First-principles data

We ran rev-vdW-DF2 on ZrNiSn half-Heusler and found that its unit-cell volume is 228.2 Å³, its number of formula units Z is 4 and its volume per atom is 19.02 Å³. We ran rev-vdW-DF2 on PtSeTe [P-3m1] and found that its cell volume is 137.1 Å³ and its number of atoms in the cell is 6. When Hf2ZrTiN2 [#38] is calculated with DFT-r2SCAN, the unit cell volume is 177.5 Å³ and the number of formula units Z is 2. When FeVO4 [#63] is calculated with r2SCAN+U, the unit cell volume (24 atoms) is 286.6 Å³. We ran DFT-r2SCAN on Sr2Ca2Bi2Se [I4/mmm] and found that its conventional cell volume is 503.8 Å³ and its number of atoms in the cell is 14. We ran r2SCAN+U+rVV10 on high-temperature Na2Ti3Cl8 and found that its cell volume V (hexagonal axes) is 929.8 Å³ and its number of formula units Z is 3. When Bi2WO6 [#12] is calculated with DFT-PBEsol, the unit cell volume is 495.4 Å³, the number of formula units Z is 4 and the volume per atom is 13.76 Å³. We ran rSCAN on AlSb and found that its cell volume V is 234.8 Å³ and its number of atoms in the cell is 8. We ran DFT-PBEsol on MoPd3Rh5 [Imm2] and found that its unit-cell volume is 251.1 Å³, its number of atoms in the cell is 18 and its volume per atom is 13.95 Å³. When Sr3In4O9 [#146] is calculated with DFT-r2SCAN, the cell volume (hexagonal axes) is 705.1 Å³ and the number of atoms in the cell is 48. When V10Fe [#12] is calculated with DFT-r2SCAN, the unit cell volume (22 atoms) is 286.4 Å³. We ran vdW-DF2 on NaLuS2 [#166] and found that its cell volume V (hexagonal axes, Z = 3) is 277.6 Å³. We ran DFT-PBEsol on MgHgSi2As4 [#39] and found that its cell volume is 760.1 Å³ and its number of formula units Z is 4. We ran r2SCAN+U on AlMoO4 [Cmmm] and found that its volume of the conventional unit cell (Z = 2) is 120.0 Å³ and its volume per atom is 10.00 Å³. We ran DFT-r2SCAN on trigonal Li2ZrF6 and found that its conventional cell volume is 98.54 Å³, its number of atoms in the cell is 9 and its volume per atom is 10.95 Å³. We ran vdW-DF on NaSi [#156] and found that its unit cell volume is 107.7 Å³ and its number of formula units Z is 2. We ran DFT-r2SCAN on fluorite PaO2 and found that its cell volume V is 160.8 Å³, its number of atoms in the cell is 12 and its volume per atom is 13.40 Å³. When Hf3Cu4Zn2 [C2/m] is calculated with DFT-r2SCAN, the volume of the conventional unit cell (18 atoms) is 275.2 Å³. We ran DFT (LDA) on GaAsO4 [#20] and found that its unit cell volume (Z = 4) is 326.3 Å³. When LiPd2Sn [#225] is calculated with DFT-r2SCAN, the volume of the unit cell is 249.3 Å³ and the number of atoms in the cell is 16. When SnGeSeTe [#123] is calculated with PET-MAD-S 1.6 (machine-learned potential), the volume of the unit cell is 109.2 Å³ and the number of atoms in the cell is 4. When SbSe3 [P4/mmm] is calculated with DFT-r2SCAN, the volume of the unit cell (Z = 1) is 97.04 Å³. We ran DFT-r2SCAN on Cr5Pt [#65] (remark: doubtful) and found that its volume of the conventional unit cell (Z = 2) is 166.4 Å³. We ran DFT-PBE on Ag5NS4Cl2 [Amm2] and found that its conventional cell volume (24 atoms) is 493.2 Å³.